* wurtzite gallium nitride, Ga_N: r²SCAN with HSE06 band edges (remark: further charges may be stable) 0–0 transition energy for electron capture starting from charge state +2 2.04 eV, average phonon energy ⟨ħω⟩ for electron trapping at a defect of charge +2 37 meV